Calculated properties

DFT-PBEsol run on ordered PbSe₁.₅S₀.₅ (Pm) (remark: doubtful: the cell and its end members may not have kept one structure) finished: excess enthalpy over a mechanical mixture of Pnnm PbSe₂ and Pnnm PbS₂ = 1.450 meV/atom